crystal & space group & case & functional & EB referred to the valence-band maximum (VBM) [eV] \\
\hline
tetragonal ordered Ba0.5Sr0.5TiO3 & I4mm & Ti 2p3/2 photoelectron line & HSE & 455.52 \\
tetragonal Hf3O10Sr4 & I4/mmm & Hf 4f7/2 photoelectron line & HSE & 13.04 \\